Computed values

InCo4Sc5 (P4/mmm, no. 123) by r²SCAN -> magnetisation μ0M 0.11 T, spin polarization at the Fermi level 19 %
CaCu3P4O14 (P2_1/c, no. 14) by r²SCAN+U -> magnetisation μ0M 0.047 T
Ce4PuN5 (I4/mmm) by r²SCAN -> magnetisation μ0M 0.55 T, spin polarization at the Fermi level 63 %
BiPd15Fe4 (P4/mmm, no. 123) by r²SCAN -> magnetisation μ0M 0.70 T, spin polarization at the Fermi level -51 %
NaNpTiO5 (C2/c) by r²SCAN -> magnetisation μ0M 0.18 T
Fe3Rb4F12 (C2/m, no. 12) by r²SCAN+U -> magnetisation μ0M 0.24 T
In4Co12C3 (P4/mmm, no. 123) by r²SCAN -> magnetisation μ0M 0.13 T, spin polarization at the Fermi level 2 %
TiV3O8 (P1) by r²SCAN+U -> magnetisation μ0M 0.25 T
MnScP (Pnma, no. 62) by r²SCAN -> magnetisation μ0M 0.75 T, spin polarization at the Fermi level -87 %
PaNiNaTe3 (P2_1/m, no. 11) by r²SCAN+rVV10 -> magnetisation μ0M 0.006 T, spin polarization at the Fermi level 69 %
NpCaKBr6 (P-31c, no. 163) by r²SCAN+U -> magnetisation μ0M 0.14 T
GaIrCoY2 (Imm2, no. 44) by r²SCAN -> magnetisation μ0M 0.12 T, spin polarization at the Fermi level 11 %
Ba4FeTi2O10 (Cmce) by r²SCAN+U -> magnetisation μ0M 0.094 T
CoNa2Cl6 (P2_1/c, no. 14) by r²SCAN+U -> magnetisation μ0M 0.058 T
Ac3Zn2MnO9 (P-3m1) by r²SCAN+U -> magnetisation μ0M 0.25 T, spin polarization at the Fermi level -100 %
Fe11CrY (Imm2, no. 44) by r²SCAN -> magnetisation μ0M 1.65 T, spin polarization at the Fermi level -29 %
AuRhBa4 (C2/c, no. 15) by r²SCAN+rVV10 -> magnetisation μ0M 0.017 T, spin polarization at the Fermi level -3 %
Au4Pd4Mn (I4/mmm, no. 139) by r²SCAN -> magnetisation μ0M 0.39 T, spin polarization at the Fermi level -11 %
Ti2CoIr (P4/mmm) by r²SCAN -> magnetisation μ0M 0.36 T, spin polarization at the Fermi level 67 %
CoCu2TeO6 (C2/c, no. 15) by r²SCAN+U -> magnetisation μ0M 0.10 T, spin polarization at the Fermi level 100 %
V4La11O26 (P-1, no. 2) by r²SCAN -> magnetisation μ0M 0.018 T, spin polarization at the Fermi level 100 %
Al2Ni9Zr (P4/mmm, no. 123) by r²SCAN -> magnetisation μ0M 0.13 T, spin polarization at the Fermi level -72 %
In3Ti9C2 (P-3m1, no. 164) by r²SCAN -> magnetisation μ0M 0.33 T, spin polarization at the Fermi level -8 %
CuCeSrS4 (P2_1/m, no. 11) by r²SCAN -> magnetisation μ0M 0.013 T, spin polarization at the Fermi level 0.0 %